Simulation summary

When Zr6AlTe2 (#189) is calculated with DFT (r2SCAN), the vib. free energy (50 K) is 29 meV atom⁻¹, the vib. free energy (100 K) is 25 meV atom⁻¹, the vib. free energy (200 K) is 4 meV atom⁻¹, the vib. free energy (298 K) is -27 meV atom⁻¹, the vib. free energy (600 K) is -167 meV atom⁻¹ and the vib. free energy (1000 K) is -412 meV atom⁻¹.